Computed values

Task: estimate the r²SCAN+rVV10 shifted to the HSE06 gap result for rhombohedral Cs4Pu3S8Sc (space group R-3m).
Answer: calculated onset above band gap 0.00 eV, onset of direct absorption at 10 per μm 2.18 eV, direct absorption at 589 nm 4.1 per μm and efficiency of an ideal solar cell 0.5 μm thick by direct absorption 22.3 %

Q: What does r²SCAN+rVV10 shifted to the HSE06 gap give for triclinic ClF3Re (space group P-1)?
A: The calculated onset above band gap is 0.03 eV, the onset of direct absorption at 10 per μm is 3.99 eV, the direct absorption at 589 nm is 0.00 per μm and the efficiency of an ideal solar cell 0.5 μm thick by direct absorption is 8.8 %.

Q: What does r²SCAN+rVV10 shifted to the HSE06 gap give for monoclinic Ca6Te5 (space group C2/m)?
A: The calculated onset above band gap is 0.25 eV, the onset of direct absorption at 10 per μm is 1.39 eV, the direct absorption at 589 nm is 14 per μm and the efficiency of an ideal solar cell 0.5 μm thick by direct absorption is 21.2 %.

Task: estimate the r²SCAN+U shifted to the HSE06 gap result for rhombohedral BiFeNi2O6 (space group R3).
Answer: calculated onset above band gap 0.44 eV, onset of direct absorption at 10 per μm 2.74 eV, direct absorption at 589 nm 0.45 per μm and efficiency of an ideal solar cell 0.5 μm thick by direct absorption 15.6 %

Q: What does r²SCAN+rVV10 shifted to the HSE06 gap give for orthorhombic Na8Sb2Se (space group Immm)?
A: The calculated onset above band gap is 0.31 eV, the onset of direct absorption at 10 per μm is 2.37 eV, the direct absorption at 589 nm is 7.5 per μm and the efficiency of an ideal solar cell 0.5 μm thick by direct absorption is 23.4 %.

Task: estimate the r²SCAN shifted to the HSE06 gap result for monoclinic Li3NpS6V2 (space group C2/m).
Answer: calculated onset above band gap 0.06 eV, onset of direct absorption at 10 per μm 1.42 eV and efficiency of an ideal solar cell 0.5 μm thick by direct absorption 30.7 %

Q: What does r²SCAN+rVV10 shifted to the HSE06 gap give for Sr11P10 (space group Immm)?
A: The calculated onset above band gap is 0.67 eV, the onset of direct absorption at 10 per μm is 2.07 eV, the direct absorption at 589 nm is 12 per μm and the efficiency of an ideal solar cell 0.5 μm thick by direct absorption is 13.7 %.

Q: What does r²SCAN+rVV10 shifted to the HSE06 gap give for monoclinic GaGeNRa2 (space group P2_1/m)?
A: The calculated onset above band gap is 0.27 eV, the onset of direct absorption at 10 per μm is 1.02 eV, the direct absorption at 589 nm is 29 per μm and the efficiency of an ideal solar cell 0.5 μm thick by direct absorption is 11.5 %.